First-principles data

[r2SCAN] ZrTaMoIr [F4̄3m, cubic] (remark: metallic, and in good metals electrons carry most of the heat): bulk modulus divided by modulus of rigidity = 2.11, compressional wave velocity = 5.24 km s⁻¹, transverse speed of sound = 2.82 km s⁻¹, mean sound speed = 3.15 km s⁻¹, Debye temperature = 365 K, minimum phonon thermal conductivity = 0.92 W/(m·K)
[r²SCAN+rVV10] C₈H₆CrO₄ [P1̄, triclinic]: bulk modulus divided by modulus of rigidity = 2.33, compressional wave velocity = 3.15 km s⁻¹, transverse speed of sound = 1.65 km s⁻¹, mean sound speed = 1.84 km s⁻¹, Debye temperature = 247 K, minimum phonon thermal conductivity = 0.73 W/(m·K)